Calculated properties

silver cobalt oxide (AgCoO₂) (R3̄m, rhombohedral) was studied in PBE, where its cell volume (hexagonal axes, Z = 3) equals 136.1 Å³.
Within r²SCANh, Zr₃TiGe₄O₁₂ (Pm, monoclinic) is found to have a cell volume (20 atoms) of 274.4 Å³.
RbKSeS (P3m1) was studied in r²SCAN, where its cell volume equals 139.7 Å³ and its number of formula units Z equals 1.
Within LDA, TaSnS₄ (P2/m, monoclinic) is found to have a cell volume of 122.9 Å³, a number of formula units Z of 1 and a volume per atom of 20.48 Å³.